With r2SCAN with the gap of HSE06, with independent particles, we obtain for rhombohedral germanium diiodide (GeI2) (#166) (gap: HSE06, wavelength: 248, period: 100, width: 30, height: 150) a film refractive index at 248 nm of 2.54 and an imaginary part of the film's refractive index at 248 nm of 3.22.